Calculated properties

Task: estimate the PBEsol result for In3GaAl2AsSb5 (P1).
Answer: volume of the unit cell 366.4 Å³ and number of formula units Z 1

Q: What does LDA give for TiCu (P-6m2)?
A: The unit cell volume (Z = 1) is 26.25 Å³.

Q: What does HSE06 give for SnSiO4 (F-43m) (remark: doubtful: the cell isn't fully relaxed)?
A: The unit-cell volume is 530.4 Å³, the number of atoms in the cell is 24 and the volume per atom is 22.10 Å³.

Task: estimate the r2SCAN+U+rVV10 result for BiNi2TiO6 (R3).
Answer: volume of the unit cell (hexagonal axes, Z = 3) 332.4 Å³

Task: estimate the PBE+D3(BJ) result for InGaAl2P4 (P3m1).
Answer: unit cell volume 172.1 Å³ and number of formula units Z 1

Task: estimate the MACE-MPA-0 (machine-learned potential) result for LaCrSi (P4/nmm).
Answer: cell volume V (Z = 2) 126.2 Å³ and volume per atom 21.04 Å³

Q: What does PET-OMat-S (machine-learned potential) give for Cu3Al (Pmmn)?
A: The cell volume is 98.83 Å³ and the number of formula units Z is 2.

Task: estimate the r²SCAN result for Na2TaNbO4 (P-6m2).
Answer: volume of the conventional unit cell 87.36 Å³ and number of formula units Z 1

Task: estimate the r²SCAN result for TiTa2Ir (P42/mmc).
Answer: volume of the conventional unit cell (8 atoms) 132.2 Å³ and volume per atom 16.53 Å³

Task: estimate the SCAN+rVV10 result for HgSiF6 (R-3).
Answer: unit-cell volume (hexagonal axes, Z = 3) 286.9 Å³

Task: estimate the r²SCAN result for LaIrZn2Al (Imm2).
Answer: cell volume 193.0 Å³, number of atoms in the cell 10 and volume per atom 19.30 Å³

Q: What does r²SCAN give for CsPbO(CO3) (P1)?
A: The unit cell volume is 247.4 Å³ and the number of atoms in the cell is 14.

Task: estimate the rev-vdW-DF2 result for α-SnSe (Pnma).
Answer: unit-cell volume (Z = 4) 218.8 Å³

Task: estimate the PW91 result for matlockite-type BaFBr (P4/nmm).
Answer: volume of the conventional unit cell 156.8 Å³, number of atoms in the cell 6 and volume per atom 26.14 Å³

Task: estimate the PBEsol result for β-V4As3.
Answer: volume of the conventional unit cell 401.2 Å³, number of formula units Z 4 and volume per atom 14.33 Å³

Task: estimate the r2SCAN+D3(BJ) result for Fr4K2I5Br (C2/m).
Answer: volume of the unit cell 1267 Å³ and number of formula units Z 2

Q: What does PBEsol give for YTa3Al8 (R3m)?
A: The cell volume V (hexagonal axes) is 592.8 Å³ and the number of atoms in the cell is 36.

Task: estimate the vdW-DF-cx result for Ta4WN4Cl4 (P3m1).
Answer: cell volume (Z = 1) 216.3 Å³

Task: estimate the r2SCAN+rVV10 result for Sr2InSe4 (P-1).
Answer: cell volume V (28 atoms) 796.0 Å³ and volume per atom 28.43 Å³

Q: What does r²SCAN give for TiCu2Zn (P4/mmm)?
A: The unit cell volume (4 atoms) is 53.09 Å³.

Task: estimate the r²SCAN result for PbSi4O9 (C2).
Answer: volume of the unit cell (Z = 2) 311.5 Å³

Q: What does MACE-MPA-0 (machine-learned potential) give for ordered Mg0.5Cd0.25Zn0.25O (P4/mmm)?
A: The unit cell volume is 88.26 Å³ and the number of atoms in the cell is 8.

Task: estimate the PBEsol result for dipotassium triselenide (Pnma).
Answer: cell volume V 587.0 Å³, number of formula units Z 4 and volume per atom 29.35 Å³

Q: What does vdW-DF-cx give for Heusler Pd2TiSn (Fm-3m)?
A: The conventional cell volume is 260.6 Å³ and the number of formula units Z is 4.

Q: What does r²SCAN give for K2GeMoN4 (I-4)?
A: The volume of the unit cell is 264.8 Å³ and the number of formula units Z is 2.

Q: What does r²SCAN give for PbB2S4 (P21/c)?
A: The unit cell volume (Z = 4) is 534.5 Å³ and the volume per atom is 19.09 Å³.

Q: What does PET-MAD-S 1.6+D3(BJ) (machine-learned potential) give for Sb4SSeTe4 (Cm)?
A: The unit cell volume is 603.6 Å³ and the number of formula units Z is 2.

Q: What does PET-OMAD-S (machine-learned potential) give for ordered PbS0.125Te0.875 (Pmmm)?
A: The unit cell volume is 520.5 Å³, the number of atoms in the cell is 16 and the volume per atom is 32.53 Å³.

Q: What does PET-MAD-S 1.6 (machine-learned potential) give for ordered Zr0.25Ti0.75GeSi (C2)?
A: The volume of the unit cell (24 atoms) is 373.3 Å³.

Task: estimate the SevenNet-0 (machine-learned potential) result for Ti5Co4Cu (P4/mmm).
Answer: conventional cell volume (10 atoms) 133.7 Å³ and volume per atom 13.37 Å³

Task: estimate the PET-OMat-S (machine-learned potential) result for Zr3MoV2Si3 (Amm2).
Answer: unit cell volume (Z = 2) 299.5 Å³ and volume per atom 16.64 Å³

Task: estimate the PET-MAD-S 1.6 (machine-learned potential) result for CaBi3 (Pm-3m).
Answer: volume of the conventional unit cell (Z = 1) 122.5 Å³ and volume per atom 30.63 Å³